DFT results

Within DFT (r2SCAN), AcAs2O8Rh (space group C2/m) is found to have a NN As–O separation of 1.66 Å, a NN Rh–O separation of 2.00 Å and a NN Ac–O separation of 2.58 Å.